First-principles data

Calculations on NaIO3 (Pnma) with DFT-r2SCAN yield an electron density-of-states effective mass of 2.4 m₀, an effective DOS Nc (T = 300 K) of 9.3e+19 per cm³, a splitting between the lowest and second-lowest conduction bands of 0.00 eV, a mh* of 2.4 m₀, a mh* (DOS) of 3.8 m₀ and an effective density of states at the valence band edge at room temperature of 1.9e+20 per cm³.
With DFT-r2SCAN, we obtain for Y2IrPd3Ga4 (P-4m2) a free-carrier plasma frequency of 4.69 eV, a vF,rms of 5.06 ×10⁵ m/s, a figure of merit ρ0λ of 12.7 ×10⁻¹⁶ Ω m², a min. plasma freq. of 3.90 eV, a max. plasma freq. of 5.04 eV and a product of bulk resistivity and mean free path (ρ0λ) along the optimal axis of 11.0 ×10⁻¹⁶ Ω m².
Calculations on Al6 As1 In1 P6 (R3m) with PET-MAD-S 1.6 (machine-learned potential) yield a lowest zone-center optical phonon frequency (negative if imaginary) of 42.23 1/cm.
With M08-SO, we obtain for ordered Sc0.25In0.75N (R3m) a calculated width of the largest electronic gap close to EF of 3.443 eV and a calculated energy separation between the highest filled and lowest empty states of 3.443 eV.
With DFT (LDA), we obtain for Cd2 Cu1 Pd5 (I4/mmm) (remark: doubtful: it includes the strain energy of another functional's geometry) a formation energy of -0.21 eV/atom.
Calculations on BiAlCrO6 (P42nm) with DFT-r2SCAN yield a bismuth electric field gradient (Vzz) of 15.4 ×10²¹ V/m², an EFG asymmetry parameter η at the Bi site of 0.12, a magnitude of the Bi quadrupole coupling constant of 157 MHz, a highest nuclear quadrupole resonance frequency of bismuth of 26.1 MHz, an aluminum electric field gradient (Vzz) of 0.74 ×10²¹ V/m² and an EFG asymmetry parameter η at the Al site of 0.65.
Calculations on B4 Lu1 Rh4 (I4_1/acd) with DFT-r2SCAN yield an average Bader charge of Lu of 1.82 e, an average Bader charge of Rh of -0.35 e and an average Bader charge of B of -0.11 e.
With DFT-HSE06, we obtain for alpha-Sm2S3 (ISPIN = 1) (remark: 4f levels left out) a calculated band gap Eg of 1.49 eV. Measurements on Sm2S3 (orthorhombic, Pnma) find a band gap of 1.71 eV.
Calculations on Cd24 O32 V1 Zn7 (Cm) with DFT-r2SCAN yield a max. atomic moment of 0.73 μB, a μ_0M_s of 0.01 T, an absolute DOS spin polarization at EF of 6 % and a min(E_non-FM) − EFM of 6 meV per magnetic atom.
Calculations on VTc (110) on top of AgAlO2 (10-10) with r2SCAN+rVV10 (remark: this method failed a lab check: work of separation) yield a W_sep of 2.67 J/m^2.
Calculations on Al2CrS4 (Imma) with DFT-r2SCAN yield a V/N of 18.2 Å³ per atom.
With DFT-r2SCAN, we obtain for Y2RuAu (P4/mmm) a σ_abs/V for a small spherical nanoparticle in water at λ = 400–700 nm of 22 μm²/μm³ and a σ_abs/V for a small spherical nanoparticle in water at λ = 700–1350 nm of 5.5 μm²/μm³.
With DFT-r2SCAN, we obtain for Cu1 Mg1 Se3 Y1 (P2_1/m) (at T = 300 K) a median mean free path (MFP) of heat-conducting phonons of 18 nm, a median phonon group velocity (heat-carrying modes) of 2.1 km s⁻¹ and a median lifetime of heat-carrying phonons of 8.2 ps.
Calculations on valence-band holes in pyrite-type MgTe2 with r2SCAN with spin–orbit coupling yield a (S²σ/τ)_max at room temperature of 21 ×10¹⁰ W/(m K² s), a (S²σ/τ)_max at T = 600 K of 43 ×10¹⁰ W/(m K² s) and a (S²σ/τ)_max at T = 900 K of 57 ×10¹⁰ W/(m K² s).
Calculations on NdMn12 (I-4m2) with DFT-r2SCAN yield a B0 of 65 GPa.
With DFT-PBEsol, we obtain for Hf1 Nb1 Ni1 Ru1 (P4mm) (remark: doubtful) a near-Fermi-level density of states (DOS, window half-width ≈ 0.2 eV) of 0.970 states/eV per atom.
With DFT-HSE06, we obtain for the Cr(In) defect in ordered In0.5Al0.5P (P-4m2) a PL band width W(300 K) for electron capture by the 0 state of 0.27 eV.
With r2SCAN+rVV10, we obtain for I6 In1 Li1 Na2 (R3) an E_hull of 19 meV per atom, a cohesive energy per atom of 2.61 eV/atom, a calculated density of 4.34 g/cm3 and a formation enthalpy with spin-orbit coupling of -1.077 eV/atom.
Calculations on Ca4 Mg5 O4 Rh2 (I4/mmm) with r2SCAN+rVV10 yield a V/N of 15.6 Å³ per atom.
With r2SCAN+U, we obtain for Fe1 Li1 O4 Pt1 (Imma) a V/N of 11.0 Å³ per atom.
Calculations on Ca1 Fe1 La1 O6 Ta1 (Pc) with r2SCAN+U yield a √⟨u²⟩ per Cartesian component for Ca at 0 K of 0.050 angstrom, a √⟨u²⟩ per Cartesian component for La at 0 K of 0.034 angstrom, a √⟨u²⟩ per Cartesian component for Fe at 0 K of 0.041 angstrom, a √⟨u²⟩ per Cartesian component for Ta at 0 K of 0.027 angstrom and a √⟨u²⟩ per Cartesian component for O at 0 K of 0.058 angstrom.
With r2SCAN+rVV10, we obtain for C4H8N3O3P (P2_1) an electron density-of-states effective mass of 2.4 m₀, an effective DOS Nc (T = 300 K) of 9.2e+19 per cm³, a splitting between the lowest and second-lowest conduction bands of 0.00 eV, a mh* of 4.0 m₀, a mh* (DOS) of 4.4 m₀ and an effective density of states at the valence band edge at room temperature of 2.3e+20 per cm³.
With DFT-r2SCAN, we obtain for ErVO4 (I41/amd) an average Bader charge of Er of 2.28 e, an average Bader charge of V of 2.27 e and an average Bader charge of O of -1.14 e.
Calculations on the neutral Y(i) defect in Pd9 Y2 Zr1 (P4/mmm) (24-atom supercell, elemental reference states) with DFT-HSE06 (remark: doubtful: it includes the strain energy of another functional's geometry) yield an E_form of 7.39 eV.